Computed values

## Tl3Al3P3Sb2As [#157]
GGA-PBEsol results
volume of the conventional unit cell: 323.9 Å³
number of atoms in the cell: 12